Simulation summary

| formula | symmetry | method | ωp [eV] | Fermi velocity vF (rms) [×10⁵ m/s] | ρ0 × λ [×10⁻¹⁶ Ω m²] | minimum plasma frequency [eV] | maximum plasma frequency [eV] | ρλ product along the best axis [×10⁻¹⁶ Ω m²] |
|---|---|---|---|---|---|---|---|---|
| BaPdAgIn | R3m | r²SCAN | 4.94 | 7.08 | 15.8 | 2.44 | 5.79 | 12.1 |
| La₂Rh₂Ir₃B₄ | #69 | r²SCAN | 2.71 | 3.81 | 27.3 | 1.63 | 3.82 | 15.2 |